Simulation summary

Q: What does HSE06 give for NiCr₂TiO₆ in R3, no. 146?
A: The computed Eg is 3.84 eV.

Task: estimate the r2SCAN result for EuAg₂Zn₃ in P6/mmm, no. 191.
Answer: average Eu Bader charge 1.32 e, average Ag Bader charge -0.53 e and average Zn Bader charge -0.09 e

Task: estimate the r²SCAN+rVV10 result for C₄H₉N₄Sb in P-1, no. 2.
Answer: per-atom electron population of the occupied Sb(5s) states 1.6, centroid of the occupied Sb 5s PDOS (E_VBM = 0) -7.11 eV, per-atom electron population of the occupied Sb(5p) states 1.9, centroid of the occupied Sb 5p PDOS (E_VBM = 0) -3.13 eV, per-atom electron population of the occupied C(2p) states 3.0 and centroid of the occupied C 2p PDOS (E_VBM = 0) -4.50 eV

Task: estimate the r2SCAN result for a neutral missing O atom in Pr₂Ru₂O₇ (praseodymium ruthenate) in Fd-3m, no. 227 (48f site at (0.42, 0.12, 0.12), O-rich conditions).
Answer: defect formation energy 4.13 eV

Q: What does HSE06 give for a missing In atom neighboring substitutional Hf on the In site in bixbyite indium oxide (remark: the host may rearrange around Hf_In–v_In(+1))?
A: The metastable (+1/0) level relative to the valence band maximum is 1.90 eV and the metastable (+1/0) level's depth below the conduction band minimum is 0.70 eV.

Task: estimate the r2SCAN result for MoCo₂ in Cmcm, no. 63.
Answer: mean atomic volume 12.3 Å³ per atom

Task: estimate the PBEsol result for TiV2CN2 in P3m1.
Answer: lowest ω_opt(Γ) (< 0 if imaginary) 188.5 cm-1

Task: estimate the r2SCAN result for V3CrRh in C2/m.
Answer: nearest-neighbour V–Cr distance 2.47 Å, V–V nearest-neighbor distance 2.51 Å and nearest-neighbour V–Rh distance 2.56 Å

Q: What does r2SCAN give for SnS₂ (tin disulfide) in Fd-3m, no. 227?
A: The average Sn Bader charge is 1.69 e and the average S Bader charge is -0.85 e.

Task: estimate the r²SCAN and r²SCAN+rVV10 result for ZnC₄N₂H₄I₂ in P2₁/m, no. 11.
Answer: static dielectric constant ε0 4.5

Task: estimate the r²SCAN+rVV10 result for RbSrI₂Br in P4/mmm, no. 123.
Answer: electron DOS mass mde 0.38 m₀, effective density of states in the conduction band at 300 K 5.9e+18 cm^-3, gap to the next-higher conduction band 0.58 eV, hole effective mass mh* 1.4 m₀, hole density-of-states effective mass 2.7 m₀ and hole effective density of states (Nv) at 300 K 1.1e+20 cm^-3

Task: estimate the r2SCAN result for Ag₂CuPO₄ in P1, no. 1.
Answer: elastic tensor component C44 35.3 GPa, elastic tensor component C55 31.0 GPa, elastic tensor component C66 23.3 GPa, elastic tensor component C14 -16.3 GPa, elastic tensor component C15 -3.8 GPa and elastic tensor component C16 -8.7 GPa